When a (001)-oriented surface of MgSb (P4/nmm, tetragonal) is calculated with DFT-r2SCAN, the surface energy per unit area is 0.26 J/m².
When Cs3OsN3 (P63/m) is calculated with r²SCAN+rVV10 shifted to the HSE06 gap, the ordinary refractive index at 589 nm is 2.07 and the refractive index nc at 589 nm is 1.86.
When MgC20N2F28 (P-1) is calculated with r²SCAN+rVV10, the electron effective mass mn* (density of states) is 1.2 m_0, the CB effective density of states at room temperature is 3.2e+19 cm⁻³, the spacing of the two lowest CBs is 0.35 eV, the hole density-of-states effective mass is 16 m_0, the valence-band effective DOS at room temperature is 1.6e+21 cm⁻³ and the energy spacing of the two uppermost valence bands is 0.11 eV.
We ran DFT-r2SCAN on LaPt2In3 (P6/mmm, hexagonal) and found that its formation enthalpy is -0.73 eV atom⁻¹.
We ran DFT-r2SCAN on ZnInGaSe4 (I-4, tetragonal) and found that its softest optical mode frequency at q = 0 (negative if unstable) is 70.94 1/cm, its orientationally averaged electronic relative permittivity εr,∞ is 6.810 and its long-wavelength index of refraction (isotropic average) is 2.610.
We ran DFT-r2SCAN on RhPd3Cu12 (P4/mmm, tetragonal) and found that its volume per atom is 12.3 Å^3/atom.
We ran DFT-r2SCAN on TiPdBi (I4/mmm, tetragonal) and found that its nearest-neighbour bond length d(Ti–Pd) is 2.76 angstrom and its nearest-neighbour bond length d(Pd–Bi) is 2.96 angstrom.
When Sr3Pd2Au3 (Cmcm, orthorhombic) is calculated with DFT-r2SCAN, the electric field gradient Vzz at Pd is 7.24 ×10²¹ V/m², the asymmetry parameter of the electric field gradient at Pd is 0.47, the magnitude of CQ(Pd) is 116 MHz and the highest nuclear quadrupole resonance frequency of palladium is 33.4 MHz.
When CdPuO4 (Cmmm, orthorhombic) is calculated with DFT-r2SCAN, the formation enthalpy is -2.22 eV atom⁻¹.
We ran DFT-r2SCAN on Sr2CuO3 (Immm, orthorhombic) and found that its vibrational free energy at 50 K is 49 meV per atom, its vibrational free energy at 100 K is 47 meV per atom, its vibrational free energy at 200 K is 35 meV per atom, its vibrational free energy at 298 K is 15 meV per atom, its vibrational free energy at 600 K is -88 meV per atom and its vibrational free energy at 1000 K is -283 meV per atom.
We ran DFT-PBEsol on CoSn2 (Fm-3m, cubic) ((001)-plane biaxial strain: -0.5%) and found that its DOS within ~0.2 eV of EF is 0.567 states/eV per atom, its mean Fermi velocity ⟨vF⟩ is 5.719 10⁵ m/s, its energy difference ΔE with respect to the unstrained lattice is 0.608 meV per atom and its mean biaxial stress (tension positive) is -0.993 GPa.
We ran DFT-HSE06 on LaNb7O19 (P321) and found that its computed smallest direct band-gap energy Eg,dir is 3.82 eV.